Simulation summary

amorphous AlN, Gd on Al's site | HSE06 (remark: this method missed its lab check in oxides; a learned potential made the glass; only 3 of 6 sites gave a value) | standard deviation over sites of the vertical charge transition level above the VBM, charge +1 to 0 0.04 eV
amorphous O60Sr20Ti20, In-for-Ti substitution (In_Ti) | HSE06 (remark: this method missed its lab check; a learned potential made the glass) | standard deviation over sites of the vertical charge transition level above the VBM, charge 0 to -1 0.47 eV | standard deviation over sites of the vertical charge transition level above the VBM, charge -3 to -2 0.14 eV
amorphous Al25Hf12.5O62.5, interstitial O (O_i) | HSE06 (remark: this method missed its lab check; a learned potential made the glass; only 2 of 6 sites gave a value) | standard deviation over sites of the vertical charge transition level above the VBM, charge -2 to -1 0.47 eV
amorphous O66.67Si33.33, Cu interstitial (Cu_i) | HSE06 (remark: this method missed its lab check; a learned potential made the glass; HSE06 spreads holes too much in silica; often inside a band) | standard deviation over sites of the vertical charge transition level above the VBM, charge +1 to +2 0.08 eV
amorphous TeO2, interstitial Ag | HSE06 (remark: this method missed its lab check; a learned potential made the glass; only 2 of 6 sites gave a value) | standard deviation over sites of the vertical charge transition level above the VBM, charge +1 to 0 0.05 eV
amorphous Al18.18O63.64Zr18.18, Ag interstitial (Ag_i) | HSE06 (remark: this method missed its lab check; a learned potential made the glass) | standard deviation over sites of the vertical charge transition level above the VBM, charge +2 to +1 0.35 eV | standard deviation over sites of the vertical charge transition level above the VBM, charge 0 to +1 0.16 eV | standard deviation over sites of the vertical charge transition level above the VBM, charge 0 to -1 0.13 eV | standard deviation over sites of the vertical charge transition level above the VBM, charge -1 to 0 0.34 eV
amorphous Hf18.18N18.18O45.45Si18.18, F interstitial (F_i) | HSE06 (remark: this method missed its lab check in oxides; a learned potential made the glass; only 3 of 6 sites gave a value) | standard deviation over sites of the vertical charge transition level above the VBM, charge 0 to -1 0.29 eV
a-InGaZnO<sub>4</sub>, substitutional Ca impurity at the Zn site (CaZn) | HSE06 (remark: this method missed its lab check; a learned potential made the glass; only 3 of 6 sites gave a value) | standard deviation over sites of the vertical charge transition level above the VBM, charge +1 to 0 0.48 eV
amorphous La18.18O63.64Si18.18, Al interstitial (Al_i) | HSE06 (remark: this method missed its lab check; a learned potential made the glass; only 2 of 6 sites gave a value) | standard deviation over sites of the vertical charge transition level above the VBM, charge +2 to +1 0.10 eV